According to r2SCAN meta-GGA, La₈Co₃Ir₂ in C2/m, monoclinic has a unit cell volume (26 atoms) of 762.3 Å³.
According to HSE06 hybrid DFT, Mg₂HfZrO₆ in R3, rhombohedral has a unit-cell volume (hexagonal axes) of 345.6 Å³, a number of formula units Z of 3 and a volume per atom of 11.52 Å³.
At the DFT (PBE) level, Al₃GaN₄ in Pm, monoclinic shows a unit cell volume of 87.30 Å³ and a number of formula units Z of 1.
At the DFT-LDA level, BaSrCo₄P₈ in P4/mmm, tetragonal shows a cell volume V of 227.3 Å³ and a number of formula units Z of 1.
At the PET-MAD-S 1.6 (machine-learned potential) level, MgCdZn₂Te₄ in I4̄, tetragonal shows a unit cell volume of 500.8 Å³, a number of formula units Z of 2 and a volume per atom of 31.30 Å³.
At the r2SCAN meta-GGA level, Au2ZnGeTe4 in I-4 shows a unit cell volume of 478.4 Å³, a number of atoms in the cell of 16 and a volume per atom of 29.90 Å³.
At the vdW-DF-cx level, Ti₂HfMoSi₄ in Pmm2, orthorhombic shows a volume of the conventional unit cell (8 atoms) of 123.6 Å³.
According to r2SCAN meta-GGA, RbLi₃F₄ in P6̄2c, hexagonal has a unit-cell volume of 232.3 Å³ and a number of formula units Z of 2.